Crystal  Symmetry  System  Functional  Frequency below which heat is carried (50%) [cm-1]  Frequency below which heat is carried (90%) [cm-1]
KMnAs (potassium manganese arsenide)  P4/nmm, No. 129  T = 300 K  r2SCAN+rVV10  62  139
ditin trisulfide  P2_1/m, No. 11  T = 600 K  r2SCAN+rVV10  33  112
AlTe  C2/m  at 300 K  r2SCAN+rVV10  40  84
GdBiO3  R-3  at 300 K  r2SCAN meta-GGA  38  197
Zn(OH)2  P212121  at 300 K  r2SCAN meta-GGA  43  84
Mg31ZnO32  Pm-3m  at 300 K  r2SCAN meta-GGA  72  351
Sr2MgBi2 intermetallic  Cmc2_1, No. 36  T = 300 K  r2SCAN+rVV10  28  69
mückeite (BiCuNiS3)  -  T = 300 K  r2SCAN meta-GGA  25  70
spodiosite-type Ca2(PO4)Cl  -  T = 300 K  r2SCAN meta-GGA  81  222
BiMnO(PO4)  P2_1/c, No. 14  T = 300 K  r2SCAN+U  41  191
cubic pyrochlore yttrium digermanate  -  T = 300 K  r2SCAN meta-GGA  72  241
half-Heusler LuNiSb  F-43m, No. 216  T = 300 K  r2SCAN meta-GGA  62  146
CaCuGe2O6  P2_1/c, No. 14  T = 300 K  r2SCAN meta-GGA  66  163
CoTaTe2 (cobalt tantalum telluride)  P3m1, No. 156  T = 300 K  r2SCAN+rVV10  54  90
BaGa2Se2S2  Cccm, No. 66  T = 300 K  r2SCAN+rVV10  40  150
Mg14CdZnO16 (magnesium cadmium zinc oxide)  Pmmm, No. 47  T = 300 K  r2SCAN meta-GGA  66  271
TiV2Se4 (titanium vanadium selenide)  C2/m, No. 12  T = 600 K  r2SCAN meta-GGA  61  134
IrWO6 (iridium tungsten oxide)  P2_1/c, No. 14  T = 300 K  r2SCAN meta-GGA  92  204
AgGeSbO5  C2/c, No. 15  T = 300 K  r2SCAN meta-GGA  71  288
cobalt sulphate  Cmcm, No. 63  T = 300 K  r2SCAN+U  88  200
Na8UO6  R-3  at 300 K  r2SCAN+rVV10  47  86
Ca2GeS4  Pnma  at 300 K  r2SCAN+rVV10  46  122
ZnMnTe2 (zinc manganese telluride)  P-4m2, No. 115  T = 300 K  r2SCAN+rVV10  30  66
Ba3Bi2 intermetallic  P-3m1, No. 164  T = 600 K  r2SCAN+rVV10  25  63
Hf2Ru3Sb2 (hafnium ruthenium antimonide)  R3m, No. 160  T = 300 K  r2SCAN meta-GGA  72  158
Tl2Ni3Se4 (thallium nickel selenide)  Fmmm, No. 69  T = 300 K  r2SCAN meta-GGA  82  163
Sr2SnO2Se2  C2/m, No. 12  T = 600 K  r2SCAN meta-GGA  52  353
arsenopyrite iron sulfarsenide  -  T = 600 K  r2SCAN meta-GGA  107  199
NaCrGe2O6  C2/c, No. 15  T = 600 K  r2SCAN+U  70  282
Eu2BrClF2  P4mm  at 300 K  r2SCAN meta-GGA  46  160
MgRuO4 (magnesium ruthenium oxide)  Pnc2, No. 30  T = 300 K  r2SCAN meta-GGA  87  220
K2MgSn2S6 (potassium magnesium tin sulfide)  C2/m, No. 12  T = 300 K  r2SCAN+rVV10  48  148